crystal, theory, remark, result
"monoclinic Hf2Te(001)/hexagonal Ti(0001) stack, lattice match 2", r2SCAN+rVV10, -, work of separation W_sep 2.46 J m-2; closest atomic contact across the interface 2.77 angstrom; contact potential difference Φ(Hf2Te) − Φ(Ti) -1.28 eV
tetragonal MoO2(101)/cubic GaP(110) stack, r2SCAN+rVV10, this method failed a lab check: work of separation, work of separation W_sep 0.981 J m-2
tetragonal AgGaSe2(110)/tetragonal CdSiAs2(110) stack, r2SCAN+rVV10, -, ideal work of separation 1.21 J m-2; minimum atom–atom separation across the interface 2.34 angstrom; dipole at the interface 0.18 eV
cubic SrTe(100)/hexagonal MoS2(0001) stack, r2SCAN+rVV10, -, work of separation W_sep 0.34 J m-2; closest atomic contact across the interface 3.40 angstrom; interfacial dipole energy -0.23 eV
tetragonal BaSe3(001)/cubic In2O3(100) stack, r2SCAN+rVV10, -, work of separation W_sep 1.08 J m-2; closest atomic contact across the interface 2.35 angstrom; interfacial dipole energy -0.39 eV
CsCl-type TmTl(111)/CuAl2-type FeSn2(110) stack, r2SCAN+rVV10, -, work of separation W_sep 2.40 J m-2; closest atomic contact across the interface 2.91 angstrom; contact potential difference Φ(TmTl) − Φ(FeSn2) -1.43 eV
half-Heusler NbFeSb(110)/cubic La2Hf2O7(110) stack, r2SCAN+rVV10, -, work of separation W_sep 1.21 J m-2; closest atomic contact across the interface 1.85 angstrom; interfacial dipole energy 1.24 eV
cubic GaSb(110)/cubic BeSe(110) stack, r2SCAN+rVV10, -, work of separation W_sep 0.17 J m-2; closest atomic contact across the interface 3.64 angstrom; interfacial dipole energy 0.05 eV
tetragonal Ta4N5(100)/orthorhombic CaB2O4(101) stack, r2SCAN+rVV10, this method failed a lab check: work of separation, work of separation W_sep 1.22 J m-2
Pt(111) on Ti-ended Ti2AlN(0001) (211 MAX structure), r2SCAN+rVV10, this method failed its lab check, work of separation W_sep 6.32 J m-2; Young's contact angle 0 °
AlB2-type YSi2(11-20)/α-Al(110) stack, r2SCAN+rVV10, -, work of separation W_sep 1.33 J m-2; closest atomic contact across the interface 2.47 angstrom; contact potential difference Φ(YSi2) − Φ(Al) -0.468 eV
cubic RbH(100)/monoclinic ZrSe3(001) stack, r2SCAN+rVV10, -, work of separation W_sep 0.282 J m-2; closest atomic contact across the interface 3.47 angstrom; interfacial dipole energy -1.70 eV